Simulation summary

Task: estimate the r2SCAN+rVV10 result for a film of Al₄C₃(0001) on BaF₂(111).
Answer: work of separation per unit area 0.568 J m⁻², minimum distance across the interface d_min 1.93 Å and interfacial dipole 1.40 eV